Q: What does r²SCAN give for S substituting for Cl in Cu2Te2O5Cl2 [P-4] (25% S) (remark: not the ground state)?
A: The total spin moment per cell is 3 μB and the max. atomic spin moment ms is 0.657 μB.

Task: estimate the r²SCAN result for Ni4IrPd3 [I4/mmm].
Answer: unscreened Drude plasma energy 5.39 eV, minimum unscreened plasma energy over polarizations 4.96 eV, Q_LSP (−ε′/ε″) at 633 nm 0.79, percentage of solar radiation absorbed by an opaque slab 26 %, light transmittance τv of a 10 nm layer 20 % and spectral extent of optical hyperbolicity 0.00 eV

Task: estimate the HSE06+D3 result for C6HF2N3O6 [C2].
Answer: computed lowest direct band-gap energy E_dir 4.457 eV and harmonic average of the effective mass of holes over crystal directions 3.722 m0

Q: What does HSE give for the (V(O) + Li(Be)) complex in α-BeO (remark: shallow levels aren't counted)?
A: The most positive stable net charge is 1 e.